According to PBEsol, C2 Ta3 (P-3m1, no. 164) has a conventional cell volume of 63.08 Å³, a number of formula units Z of 1 and a volume per atom of 12.62 Å³.

According to r2SCAN, Cs1 Cu2 S2 (I4/mmm, no. 139) has a conventional cell volume (Z = 2) of 217.2 Å³.

At the PBEsol level, In2Cd3SnO8 (Cm) shows a conventional cell volume of 399.5 Å³ and a number of formula units Z of 2.

At the r2SCAN level, Au (Im-3m, no. 229) shows a conventional cell volume (2 atoms) of 35.69 Å³.

At the r2SCANh level, CsAlTiO4 (F-43m) shows a conventional cell volume (28 atoms) of 548.2 Å³ and a volume per atom of 19.58 Å³.

At the PBEsol level, Ge4 Mn1 Ti7 (C2/m, no. 12) shows a conventional cell volume (24 atoms) of 362.7 Å³.

At the LDA level, In2AsSb (P-4m2) shows a conventional cell volume of 122.5 Å³, a number of atoms in the cell of 4 and a volume per atom of 30.63 Å³.

According to PBEsol, cubic BP has a conventional cell volume of 92.37 Å³ and a number of formula units Z of 4.

According to r2SCAN+U, Ca1 Cr1 F6 Li1 (P-31c, no. 163) has a conventional cell volume (18 atoms) of 219.1 Å³.

According to HSE06, Hg2 Mg1 Se3 (Imm2, no. 44) has a conventional cell volume (Z = 2) of 340.3 Å³ and a volume per atom of 28.36 Å³.

At the r2SCAN level, Mo1 Se3 (Imma, no. 74) shows a conventional cell volume (16 atoms) of 367.1 Å³.

At the MACE-MPA-0+D3(BJ) (machine-learned potential) level, Al1 B3 N4 (Imm2, no. 44) shows a conventional cell volume (Z = 2) of 150.8 Å³.

At the HSE12s level, Y4SbS3 (I4/mmm) shows a conventional cell volume of 371.5 Å³ and a number of formula units Z of 2.

At the PBEsol level, Cd2 Hg2 S3 Te1 (Pmmm, no. 47) shows a conventional cell volume of 175.6 Å³ and a number of atoms in the cell of 8.

According to r2SCAN, As1 Cu1 F7 Sr1 (P21/c, no. 14) has a conventional cell volume of 1259 Å³, a number of formula units Z of 8 and a volume per atom of 15.74 Å³.

At the r2SCAN level, Ba3 Ir4 (Immm, no. 71) shows a conventional cell volume (Z = 2) of 400.4 Å³.